{"compound": "FeCo2", "space_group": "P4/mmm", "system": "(001) surface", "method": "DFT-r2SCAN", "surface energy [J/m²]": 2.76}
{"compound": "CsGdTe4", "space_group": "P4/nbm", "method": "r2SCAN+rVV10", "energy above hull [meV/atom]": 0.0, "cohesive energy [eV/atom]": 3.64, "density [g/cm³]": 5.96, "formation energy with spin-orbit coupling [eV/atom]": -1.121}
{"compound": "VOCl", "space_group": "Pmmn", "method": "r2SCAN+U+rVV10", "mean spins with what they induce (V) [μB]": 2}
{"compound": "K2CaCdBi2", "space_group": "P-4m2", "method": "DFT-r2SCAN", "mean electron effective mass [electron masses]": 0.08}
{"compound": "PtTe contact to 1L SnO", "method": "r2SCAN+rVV10 with HSE06 band edges", "remark": "this method failed a lab check: a barrier's change between two contacts, against spectra", "electron barrier [eV]": 2.362, "hole barrier [eV]": 1.626}
{"compound": "ZrPd8In2", "space_group": "C2/m", "method": "DFT-r2SCAN", "unscreened plasma energy of free electrons [eV]": 3.64, "least unscreened plasma energy over polarisations [eV]": 3.43, "plasmonic quality −ε1/ε2 at 633 nm": 0.06, "sunlight absorbed by an opaque piece [%]": 39, "daylight through a 10 nm film [%]": 21, "width of hyperbolic range [eV]": 0.00}
{"compound": "Y2AgBiO6", "space_group": "R3", "method": "DFT-r2SCAN", "mean electron effective mass [electron masses]": 0.56}
{"compound": "Zr2TaAu", "space_group": "Pmmm", "method": "DFT-r2SCAN", "reflectance (450 nm) [%]": 52, "reflectance (550 nm) [%]": 59, "reflectance (633 nm) [%]": 61, "reflectance (650 nm) [%]": 61}
{"compound": "TbNi2GeP", "space_group": "I4mm", "method": "DFT-r2SCAN", "remark": "4f moments left out", "net magnetic moment [μB per atom]": 0.00}
{"compound": "LiCuO2", "space_group": "P21/c", "method": "r2SCAN+U+rVV10", "net magnetic moment [μB per atom]": 0.00}
{"compound": "glassy (SnO2)0.437(ZnO)0.414(In2O3)0.149", "method": "r2SCAN+rVV10", "remark": "a learned potential made the glass", "harmonic heat capacity (100 K) [J/(g K)]": 0.178, "harmonic heat capacity (150 K) [J/(g K)]": 0.259, "harmonic heat capacity (200 K) [J/(g K)]": 0.321, "harmonic heat capacity (250 K) [J/(g K)]": 0.366, "harmonic heat capacity (300 K) [J/(g K)]": 0.399, "harmonic heat capacity (400 K) [J/(g K)]": 0.440}
{"compound": "IBr3", "space_group": "P-1", "system": "2 GPa", "method": "r2SCAN+D3(BJ)", "calculated band gap [eV]": 1.07}
{"compound": "V3B4", "space_group": "Immm", "method": "r2SCAN with the coupling to phonons", "Sommerfeld coefficient γ in r2SCAN [mJ/(mol K²)]": 8.08}
{"compound": "Ba6AsP3", "space_group": "R3", "method": "r2SCAN+rVV10", "rms displacement at 298 K (Ba, c) [Å]": 0.166, "rms displacement at 298 K (Ba, perpendicular to c) [Å]": 0.154, "rms displacement at 298 K (As, c) [Å]": 0.167, "rms displacement at 298 K (As, perpendicular to c) [Å]": 0.152, "rms displacement at 298 K (P, c) [Å]": 0.157, "rms displacement at 298 K (P, perpendicular to c) [Å]": 0.143}
{"compound": "La2NiCu2", "space_group": "C2/m", "system": "(20-1) surface", "method": "RPBE", "adsorption energy of N by RPBE [eV]": -1.03}
{"compound": "Rh6GaAl5", "space_group": "Cmmm", "method": "DFT-r2SCAN", "mean Bader basin volume (Rh) [Å³]": 20.5, "mean Bader basin volume (Ga) [Å³]": 10.8, "mean Bader basin volume (Al) [Å³]": 5.0}